Crystal & Symmetry & Functional & Result \\
\hline
tetragonal Y3InH4 & P4/mmm & r²SCAN & conventional cell volume (Z = 1) 122.7 Å³; volume per atom 15.34 Å³ \\
trigonal Al2Ga2N3As & P3m1 & PET-OMat-S (machine-learned potential) & conventional cell volume 109.3 Å³; number of atoms in the cell 8 \\
skutterudite Sn3Ir2S3 & R-3 & r²SCAN & conventional cell volume (hexagonal axes) 2014 Å³; number of formula units Z 12 \\
27R-SiC & - & GFN1-xTB (tight binding) & conventional cell volume (hexagonal axes) 609.8 Å³; number of atoms in the cell 54; volume per atom 11.29 Å³ \\
NaVW2O8 & P2 & r²SCAN & conventional cell volume 136.3 Å³; number of formula units Z 1; volume per atom 11.36 Å³ \\
TiPdIn & P63/mmc & SCAN+rVV10 & conventional cell volume (6 atoms) 101.3 Å³ \\
rhombohedral LaYO3 & R-3 & PBEsol & conventional cell volume (hexagonal axes, 30 atoms) 469.7 Å³; volume per atom 15.66 Å³ \\
scheelite-type YVO4 & I41/a & mBEEF & conventional cell volume 287.6 Å³; number of atoms in the cell 24 \\
orthorhombic Mn5CoGa2 & Amm2 & r²SCAN & conventional cell volume (16 atoms) 220.6 Å³; volume per atom 13.79 Å³ \\
orthorhombic LaSbS & Imm2 & r²SCAN & conventional cell volume 320.6 Å³; number of formula units Z 4; volume per atom 26.72 Å³ \\
trigonal ZrSeS & P3m1 & r2SCAN+D4 & conventional cell volume 73.89 Å³; number of atoms in the cell 3; volume per atom 24.63 Å³ \\
Sc3NiCu2 & Cmmm & MACE-MPA-0 (machine-learned potential) & conventional cell volume (Z = 2) 201.9 Å³; volume per atom 16.83 Å³ \\
orthorhombic Ba5P4 & Cmce & MS-PBEl & conventional cell volume (Z = 4) 1204 Å³; volume per atom 33.43 Å³ \\
1:2 ordered perovskite Ba3MgNb2O9 & - & r2SCAN+rVV10 & conventional cell volume 203.7 Å³; number of formula units Z 1 \\
orthorhombic Nb5Si & Cmmm & vdW-DF3-opt1 & conventional cell volume 202.8 Å³; number of atoms in the cell 12 \\
chalcopyrite ZnSnAs2 & I-42d & SOGGA11 & conventional cell volume 407.7 Å³; number of atoms in the cell 16 \\
rhombohedral Y2ZnTiO6 & R-3 & B1WC & conventional cell volume (hexagonal axes, 30 atoms) 341.1 Å³; volume per atom 11.37 Å³ \\
rhombohedral HfTe8 & R-3 & r2SCAN+rVV10 & conventional cell volume (hexagonal axes, 27 atoms) 903.2 Å³ \\
WBO4 & Amm2 & r2SCAN+U & conventional cell volume (24 atoms) 232.3 Å³ \\
hexagonal YAgP & P-6m2 & PBEsol & conventional cell volume (Z = 1) 58.11 Å³; volume per atom 19.37 Å³ \\
monoclinic Sc5InN6 & P2/m & PBEsol & conventional cell volume (12 atoms) 137.1 Å³ \\
trigonal Rb3BiSb2O6 & P-3m1 & r²SCAN & conventional cell volume (12 atoms) 250.4 Å³ \\
rhombohedral WMoO6 & R3m & HSE06 & conventional cell volume (hexagonal axes) 335.3 Å³; number of formula units Z 3; volume per atom 13.97 Å³ \\
hcp Sc & P6_3/mmc & r²SCAN & conventional cell volume (2 atoms) 50.00 Å³ \\
cubic Sc3WRu4 & Im-3m & r²SCAN & conventional cell volume (16 atoms) 251.5 Å³ \\
stannite CuMn2InSe4 & - & r2SCAN+rVV10 & conventional cell volume (16 atoms) 388.8 Å³; volume per atom 24.30 Å³ \\
Cd2P2O7 & P-31m & r²SCAN & conventional cell volume (11 atoms) 156.5 Å³; volume per atom 14.23 Å³ \\
AlGaP2 & P-4m2 & GFN1-xTB (tight binding) & conventional cell volume 87.69 Å³; number of atoms in the cell 4 \\
Cu2InBTe2Se2 & P1 & HSE06 & conventional cell volume 186.6 Å³; number of formula units Z 1 \\
monoclinic SrSc2Te4 & P2/m & r2SCAN+rVV10 & conventional cell volume 232.5 Å³; number of atoms in the cell 7 \\
La2ZnSi & Pmc21 & HSEsol+SOC & conventional cell volume 208.8 Å³; number of formula units Z 2 \\
w-BN & P6_3mc & PET-OMat-S (machine-learned potential) & conventional cell volume 23.85 Å³; number of atoms in the cell 4 \\